{"compound": "orthorhombic ordered Ba0.5Ca0.5Al2Se2Te2", "space_group": "C222, no. 21", "method": "AM05", "median energy of the optical transitions [eV]": 4.833}
{"compound": "Rb2Au6SnPb", "space_group": "R3m", "method": "TASK", "median energy of the optical transitions [eV]": 1.183}
{"compound": "monoclinic OSe8Te3", "space_group": "C2, no. 5", "method": "r2SCAN+rVV10", "remark": "doubtful: it relaxed to a cell whose proportions differ from the given one's by over 8%", "median energy of the optical transitions [eV]": 3.045, "energy of mixing from Se2Te and Se2O in the C2 structure [meV/atom]": 46.70}